DFT results

## Cu2CdSiTe2S2 [Fmm2]
r²SCAN+rVV10 results
formation enthalpy: -0.37 eV atom⁻¹

## trigonal Ba2La3Ti3NbO15 [P3c1]
HSE06 results
calculated direct gap E_g^dir: 4.51 eV
calculated density: 6.13 g cm⁻³
energy relative to competing phases: 18 meV per atom